Computed values

europium chlorapatite (Eu₅(PO₄)₃Cl) by DFT (r2SCAN) → depth of the opposite-spin VBM below the overall VBM 4.84 eV, opposite-spin conduction band edge above the CBM 0.45 eV
KLiPuCl₅ (No. 15) by r2SCAN+U → depth of the opposite-spin VBM below the overall VBM 1.76 eV, opposite-spin conduction band edge above the CBM 1.67 eV
Hg3UTe2Br6 (C2/m) by r2SCAN+U → depth of the opposite-spin VBM below the overall VBM 0.40 eV, opposite-spin conduction band edge above the CBM 0.10 eV
Ba₇Sc₇F₃₄ (No. 12) by DFT (r2SCAN) → depth of the opposite-spin VBM below the overall VBM 7.28 eV, opposite-spin conduction band edge above the CBM 0.10 eV
Na₂LiCdF₆ (No. 14) by DFT (r2SCAN) → depth of the opposite-spin VBM below the overall VBM 0.26 eV, opposite-spin conduction band edge above the CBM 5.94 eV
double perovskite La₂ZnIrO₆ by DFT (r2SCAN) → depth of the opposite-spin VBM below the overall VBM 0.09 eV, opposite-spin conduction band edge above the CBM 2.11 eV
C8H10CuN8O6 (P-1) by r2SCAN+rVV10 → depth of the opposite-spin VBM below the overall VBM 0.07 eV, opposite-spin conduction band edge above the CBM 1.48 eV
Sr2YCu2MnO7 (Ima2) by r2SCAN+U → depth of the opposite-spin VBM below the overall VBM 0.19 eV, opposite-spin conduction band edge above the CBM 0.06 eV
Fr₅AmO₆ (No. 12) by DFT (r2SCAN) → depth of the opposite-spin VBM below the overall VBM 0.92 eV, opposite-spin conduction band edge above the CBM 0.97 eV
RbIn₂PuBr₆ (No. 146) by r2SCAN+U → depth of the opposite-spin VBM below the overall VBM 0.14 eV, opposite-spin conduction band edge above the CBM 1.70 eV
K₃CmF₈ (No. 139) by DFT (r2SCAN) → depth of the opposite-spin VBM below the overall VBM 0.34 eV, opposite-spin conduction band edge above the CBM 2.52 eV
CsRb₂CrF₆ (No. 2) by r2SCAN+U → depth of the opposite-spin VBM below the overall VBM 2.19 eV, opposite-spin conduction band edge above the CBM 0.62 eV
Ca₅AgCl₁₂ (No. 12) by r2SCAN+rVV10 → depth of the opposite-spin VBM below the overall VBM 0.12 eV, opposite-spin conduction band edge above the CBM 4.56 eV
NiTe₄O₁₂ (No. 1) by r2SCAN+U → depth of the opposite-spin VBM below the overall VBM 0.01 eV, opposite-spin conduction band edge above the CBM 0.02 eV
NaYbF₄ (No. 1) by DFT (r2SCAN) → depth of the opposite-spin VBM below the overall VBM 0.98 eV, opposite-spin conduction band edge above the CBM 5.86 eV
TlCu(CO3)(OH) (P63/m) by r2SCAN+U+rVV10 → depth of the opposite-spin VBM below the overall VBM 0.20 eV, opposite-spin conduction band edge above the CBM 1.09 eV